Computed values

Within r2SCAN, harmonic, orthorhombic B2NbNi [Pnma, orthorhombic] is found to have a ratio of the frequencies just above and just below the lowest phonon gap in r2SCAN (1 for a gapless spectrum) of 1.34, a zero-point energy E_ZP from r2SCAN phonons of 75.1 meV atom⁻¹ and a r²SCAN-calculated S_vib at 298 K of 64.0 J/(mol K).
rhombohedral Bi2MnTe4 [R-3m, rhombohedral] was studied in r2SCAN+rVV10, harmonic, where its ratio of the frequencies just above and just below the lowest phonon gap in r2SCAN (1 for a gapless spectrum) equals 1, its zero-point energy E_ZP from r2SCAN phonons equals 16.6 meV atom⁻¹ and its r²SCAN-calculated S_vib at 298 K equals 338.8 J/(mol K).
orthorhombic CN2Ti3 [Immm, orthorhombic] was studied in r2SCAN, harmonic, where its ratio of the frequencies just above and just below the lowest phonon gap in r2SCAN (1 for a gapless spectrum) equals 1.23, its zero-point energy E_ZP from r2SCAN phonons equals 77.1 meV atom⁻¹ and its r²SCAN-calculated S_vib at 298 K equals 84.0 J/(mol K).
tetragonal Mn4N5Zn [I4/m, tetragonal] was studied in r2SCAN, harmonic, where its ratio of the frequencies just above and just below the lowest phonon gap in r2SCAN (1 for a gapless spectrum) equals 1.07, its zero-point energy E_ZP from r2SCAN phonons equals 59.4 meV atom⁻¹, its r²SCAN-calculated S_vib at 298 K equals 192 J/(mol K) and its volumetric lattice heat capacity C_V/V at 298 K from r2SCAN harmonic phonons equals 3.63 MJ/(m³·K).
orthorhombic B4FeMnNi2 [Pmm2, orthorhombic] was studied in r2SCAN, harmonic, where its ratio of the frequencies just above and just below the lowest phonon gap in r2SCAN (1 for a gapless spectrum) equals 1.37, its zero-point energy E_ZP from r2SCAN phonons equals 74.7 meV atom⁻¹, its r²SCAN-calculated S_vib at 298 K equals 126.4 J/(mol K) and its volumetric lattice heat capacity C_V/V at 298 K from r2SCAN harmonic phonons equals 3.71 MJ/(m³·K).
Within r2SCAN, harmonic, hexagonal AsSc2Te [P6_3/mmc, hexagonal] is found to have a ratio of the frequencies just above and just below the lowest phonon gap in r2SCAN (1 for a gapless spectrum) of 1.07, a zero-point energy E_ZP from r2SCAN phonons of 31.6 meV atom⁻¹ and a r²SCAN-calculated S_vib at 298 K of 130.0 J/(mol K).
rhombohedral AgO2Sm [R-3m, rhombohedral] was studied in r2SCAN, harmonic, where its ratio of the frequencies just above and just below the lowest phonon gap in r2SCAN (1 for a gapless spectrum) equals 1.2, its zero-point energy E_ZP from r2SCAN phonons equals 48.5 meV atom⁻¹ and its r²SCAN-calculated S_vib at 298 K equals 118.4 J/(mol K).
monoclinic N9SrY2Zr6 [C2/m, monoclinic] (element: Sr) was studied in r2SCAN, harmonic, where its ratio of the frequencies just above and just below the lowest phonon gap in r2SCAN (1 for a gapless spectrum) equals 1.36, its zero-point energy E_ZP from r2SCAN phonons equals 59.6 meV atom⁻¹, its r²SCAN-calculated S_vib at 298 K equals 355 J/(mol K), its r2SCAN Sr-projected mean phonon frequency ⟨ω⟩ equals 189 1/cm, its strontium mean force constant ⟨F⟩ calculated with r2SCAN equals 201 N/m and its r2SCAN rms vibrational amplitude of Sr per Cartesian direction at 0 K equals 0.0333 Å.
Within r2SCAN+rVV10, harmonic, tetragonal Ag2CdGeSe4 [I-4, tetragonal] is found to have a ratio of the frequencies just above and just below the lowest phonon gap in r2SCAN (1 for a gapless spectrum) of 1.24, a zero-point energy E_ZP from r2SCAN phonons of 24.0 meV atom⁻¹ and a r²SCAN-calculated S_vib at 298 K of 350.4 J/(mol K).
triclinic Cd4ClH8K2MnO16 [P1, triclinic] was studied in r2SCAN, harmonic, where its ratio of the frequencies just above and just below the lowest phonon gap in r2SCAN (1 for a gapless spectrum) equals 1.1, its zero-point energy E_ZP from r2SCAN phonons equals 122.9 meV atom⁻¹ and its r²SCAN-calculated S_vib at 298 K equals 694 J/(mol K).
Within r2SCAN, harmonic, monoclinic Se2Te2Y3 [C2/m, monoclinic] (element: Y) is found to have a ratio of the frequencies just above and just below the lowest phonon gap in r2SCAN (1 for a gapless spectrum) of 1, a zero-point energy E_ZP from r2SCAN phonons of 23.6 meV atom⁻¹, a r²SCAN-calculated S_vib at 298 K of 276.5 J/(mol K), a r2SCAN Y-projected mean phonon frequency ⟨ω⟩ of 131 1/cm, an yttrium mean force constant ⟨F⟩ calculated with r2SCAN of 101 N/m and a r2SCAN rms vibrational amplitude of Y per Cartesian direction at 0 K of 0.0414 Å.
Within r2SCAN+rVV10, harmonic, orthorhombic BiIn4P3 [Amm2, orthorhombic] is found to have a ratio of the frequencies just above and just below the lowest phonon gap in r2SCAN (1 for a gapless spectrum) of 1.52, a zero-point energy E_ZP from r2SCAN phonons of 31.8 meV atom⁻¹ and a r²SCAN-calculated S_vib at 298 K of 296.8 J/(mol K).